crystal; symmetry; system; functional; remark; substitution energy [eV]
Zr3AlC2 MAX phase; No. 194; Sn dopant on an Al site (Sn_Al), 1/6 substitution; HSE06; -; -0.84
NiAl2O4; No. 141; Pd dopant on an Al site (Pd_Al), 1/8 substitution; vdW-DF-C09; doubtful: it includes the strain energy of another functional's geometry; 6.80
Y2Pt3CuGa4; No. 21; Sc dopant on an Y site (Sc_Y), 1/6 substitution; r2SCAN; -; 0.78
BaSi2; P4332; Se substituting for Si, 1 in 32; PET-OMat-S (machine-learned potential); -; -0.86